Calculated properties

Task: estimate the r2SCAN+rVV10 result for La4NiBi2 [No. 139].
Answer: mean atoms-in-molecules (AIM) basin volume for La 26.4 Å3, mean atoms-in-molecules (AIM) basin volume for Ni 21.1 Å3 and mean atoms-in-molecules (AIM) basin volume for Bi 50.7 Å3

Task: estimate the r2SCAN result for Y2Mg2In [No. 166].
Answer: mean atoms-in-molecules (AIM) basin volume for Y 21.8 Å3, mean atoms-in-molecules (AIM) basin volume for Mg 23.5 Å3 and mean atoms-in-molecules (AIM) basin volume for In 43.5 Å3

Q: What does r2SCAN+rVV10 give for CaNb2F12 [C2]?
A: The mean atoms-in-molecules (AIM) basin volume for Ca is 11.9 Å3, the mean atoms-in-molecules (AIM) basin volume for Nb is 8.6 Å3 and the mean atoms-in-molecules (AIM) basin volume for F is 15.2 Å3.

Task: estimate the r2SCAN result for SrCaAu3 [No. 63].
Answer: mean atoms-in-molecules (AIM) basin volume for Sr 19.1 Å3, mean atoms-in-molecules (AIM) basin volume for Ca 14.5 Å3 and mean atoms-in-molecules (AIM) basin volume for Au 31.4 Å3

Task: estimate the r2SCAN result for Hf2RhCu3 [No. 99].
Answer: mean atoms-in-molecules (AIM) basin volume for Hf 13.4 Å3, mean atoms-in-molecules (AIM) basin volume for Rh 19.1 Å3 and mean atoms-in-molecules (AIM) basin volume for Cu 15.1 Å3

Task: estimate the r2SCAN result for Sc6Co7Al16 [Fm-3m].
Answer: mean atoms-in-molecules (AIM) basin volume for Sc 12.5 Å3, mean atoms-in-molecules (AIM) basin volume for Co 27.3 Å3 and mean atoms-in-molecules (AIM) basin volume for Al 10.2 Å3

Q: What does r2SCAN+rVV10 give for RaFe2Se4 [I4/m]?
A: The mean atoms-in-molecules (AIM) basin volume for Ra is 32.0 Å3, the mean atoms-in-molecules (AIM) basin volume for Fe is 12.3 Å3 and the mean atoms-in-molecules (AIM) basin volume for Se is 31.1 Å3.

Task: estimate the r2SCAN result for V2Co3Rh3 [Pmmm].
Answer: mean atoms-in-molecules (AIM) basin volume for V 9.2 Å3, mean atoms-in-molecules (AIM) basin volume for Co 11.4 Å3 and mean atoms-in-molecules (AIM) basin volume for Rh 15.7 Å3

Task: estimate the r2SCAN+rVV10 result for CsRbKH3 [P21/m].
Answer: mean atoms-in-molecules (AIM) basin volume for Cs 42.3 Å3, mean atoms-in-molecules (AIM) basin volume for Rb 31.8 Å3, mean atoms-in-molecules (AIM) basin volume for K 24.2 Å3 and mean atoms-in-molecules (AIM) basin volume for H 20.1 Å3

Q: What does r2SCAN give for ordered Hf0.5Zr0.5O2 [No. 65]?
A: The mean atoms-in-molecules (AIM) basin volume for Hf is 10.1 Å3, the mean atoms-in-molecules (AIM) basin volume for Zr is 10.1 Å3 and the mean atoms-in-molecules (AIM) basin volume for O is 14.0 Å3.

Q: What does r2SCAN+U+rVV10 give for Cu2AuCl6 [No. 15]?
A: The mean atoms-in-molecules (AIM) basin volume for Cu is 13.3 Å3, the mean atoms-in-molecules (AIM) basin volume for Au is 19.3 Å3 and the mean atoms-in-molecules (AIM) basin volume for Cl is 26.5 Å3.

Task: estimate the r2SCAN result for Y3PtGe2 [No. 62].
Answer: mean atoms-in-molecules (AIM) basin volume for Y 17.2 Å3, mean atoms-in-molecules (AIM) basin volume for Pt 27.4 Å3 and mean atoms-in-molecules (AIM) basin volume for Ge 30.8 Å3

Task: estimate the r2SCAN result for Ba3CaRu2O9 [P63/mmc].
Answer: mean atoms-in-molecules (AIM) basin volume for Ba 23.2 Å3, mean atoms-in-molecules (AIM) basin volume for Ca 10.5 Å3, mean atoms-in-molecules (AIM) basin volume for Ru 9.6 Å3 and mean atoms-in-molecules (AIM) basin volume for O 13.4 Å3

Q: What does r2SCAN+U give for Cs2VO(P2O7) [No. 62]?
A: The mean atoms-in-molecules (AIM) basin volume for Cs is 37.1 Å3, the mean atoms-in-molecules (AIM) basin volume for V is 8.2 Å3, the mean atoms-in-molecules (AIM) basin volume for P is 2.9 Å3 and the mean atoms-in-molecules (AIM) basin volume for O is 17.4 Å3.

Q: What does r2SCAN give for HfNiCuAl [No. 187]?
A: The mean atoms-in-molecules (AIM) basin volume for Hf is 13.8 Å3, the mean atoms-in-molecules (AIM) basin volume for Ni is 18.6 Å3, the mean atoms-in-molecules (AIM) basin volume for Cu is 17.4 Å3 and the mean atoms-in-molecules (AIM) basin volume for Al is 8.4 Å3.

Task: estimate the r2SCAN+rVV10 result for Pd2RhTe6 [P-31m].
Answer: mean atoms-in-molecules (AIM) basin volume for Pd 18.3 Å3, mean atoms-in-molecules (AIM) basin volume for Rh 17.7 Å3 and mean atoms-in-molecules (AIM) basin volume for Te 27.4 Å3

Q: What does r2SCAN give for AlB2-type CaGa2?
A: The mean atoms-in-molecules (AIM) basin volume for Ca is 15.1 Å3 and the mean atoms-in-molecules (AIM) basin volume for Ga is 26.7 Å3.

Q: What does r2SCAN give for BiSc2TaO8 [Cmmm]?
A: The mean atoms-in-molecules (AIM) basin volume for Bi is 12.7 Å3, the mean atoms-in-molecules (AIM) basin volume for Sc is 8.4 Å3, the mean atoms-in-molecules (AIM) basin volume for Ta is 9.1 Å3 and the mean atoms-in-molecules (AIM) basin volume for O is 13.7 Å3.

Q: What does r2SCAN give for Sc4V2Al3C3 [No. 15]?
A: The mean atoms-in-molecules (AIM) basin volume for Sc is 10.7 Å3, the mean atoms-in-molecules (AIM) basin volume for V is 10.9 Å3, the mean atoms-in-molecules (AIM) basin volume for Al is 24.6 Å3 and the mean atoms-in-molecules (AIM) basin volume for C is 14.4 Å3.

Q: What does r2SCAN give for LaIrPO [No. 129]?
A: The mean atoms-in-molecules (AIM) basin volume for La is 19.1 Å3, the mean atoms-in-molecules (AIM) basin volume for Ir is 18.9 Å3, the mean atoms-in-molecules (AIM) basin volume for P is 18.4 Å3 and the mean atoms-in-molecules (AIM) basin volume for O is 13.1 Å3.

Q: What does r2SCAN give for Ca3Zn3Te2O12 [Ia-3d]?
A: The mean atoms-in-molecules (AIM) basin volume for Ca is 11.6 Å3, the mean atoms-in-molecules (AIM) basin volume for Zn is 10.7 Å3, the mean atoms-in-molecules (AIM) basin volume for Te is 8.5 Å3 and the mean atoms-in-molecules (AIM) basin volume for O is 13.7 Å3.

Task: estimate the r2SCAN+U result for NiCr2O6 [No. 2].
Answer: mean atoms-in-molecules (AIM) basin volume for Ni 9.6 Å3, mean atoms-in-molecules (AIM) basin volume for Cr 7.0 Å3 and mean atoms-in-molecules (AIM) basin volume for O 13.5 Å3

Q: What does r2SCAN give for SrRu2O8 [No. 15]?
A: The mean atoms-in-molecules (AIM) basin volume for Sr is 17.8 Å3, the mean atoms-in-molecules (AIM) basin volume for Ru is 11.2 Å3 and the mean atoms-in-molecules (AIM) basin volume for O is 15.8 Å3.

Task: estimate the r2SCAN result for Ti4Ir2Pd3 [No. 12].
Answer: mean atoms-in-molecules (AIM) basin volume for Ti 9.6 Å3, mean atoms-in-molecules (AIM) basin volume for Ir 22.2 Å3 and mean atoms-in-molecules (AIM) basin volume for Pd 17.9 Å3